Sc3InTi2Zn2N2 in Fmmm; BEEF-vdW; conventional cell volume: 658.7 Å³; number of formula units Z: 4
TlLaThS4 in I212121; r²SCAN+rVV10; unit-cell volume (Z = 4): 674.0 Å³; volume per atom: 24.07 Å³
rubidium scandium telluride RbSc3Te4 in P6_3/mmc; DFT-r2SCAN; unit cell volume: 474.2 Å³; number of formula units Z: 2; volume per atom: 29.64 Å³
BaCaP2As2 in P-1; MACE-MPA-0 (machine-learned potential); volume of the conventional unit cell: 306.5 Å³; number of atoms in the cell: 12
Sc4Mn2Fe2Si3Ge in Pm; DFT-r2SCAN; volume of the unit cell: 196.0 Å³; number of formula units Z: 1
tin lead silicide Sn2Pb3Si3 in R3m; DFT-PBE; unit-cell volume (hexagonal axes, 24 atoms): 777.1 Å³; volume per atom: 32.38 Å³
molybdenum niobium nitride MoNbN2 in P-6m2; DFT-PBE; conventional cell volume: 41.50 Å³; number of atoms in the cell: 4; volume per atom: 10.38 Å³
strontium platinum hydride Sr2Pt2H in Pmmn; DFT-r2SCAN; cell volume V (Z = 2): 234.0 Å³
C12H12N6O8 in P2_1/c; r²SCAN+rVV10; cell volume (Z = 2): 700.0 Å³
Cd2SeTe in R3m; PET-OMAD-S (machine-learned potential); cell volume (hexagonal axes): 373.4 Å³; number of formula units Z: 3; volume per atom: 31.12 Å³
Ta9Co2S6 in P-62m; SevenNet-0 (machine-learned potential); unit-cell volume: 307.0 Å³; number of formula units Z: 1
RbKBrI in P4/mmm; DFT-r2SCAN; volume of the unit cell: 174.2 Å³; number of formula units Z: 1
manganese zirconium nitride MnZr3N5 in P2_1/c; DFT-r2SCAN; unit cell volume: 423.7 Å³; number of atoms in the cell: 36
manganese cobalt germanide Mn2CoGe in F-43m; DFT (LDA); unit-cell volume (Z = 4): 175.1 Å³
Mo in Fm-3m; TPSS; volume of the unit cell (4 atoms): 63.50 Å³; volume per atom: 15.88 Å³
half-Heusler TiNiGe in F-43m; PET-OMat-S (machine-learned potential); volume of the unit cell (Z = 4): 181.5 Å³